DFT results

MgAgSeSO6 (space group Cm) by HSE06 → formation energy -1.1 eV per atom
Pd2TeO6 (space group P42/mnm) by r2SCAN → formation energy -0.7 eV per atom
KInO2 (space group P63/mmc) by PBEsol → formation energy -1.7 eV per atom
Na2ErYTe4 (space group P2/m) by r2SCAN+rVV10 → formation energy -1.6 eV per atom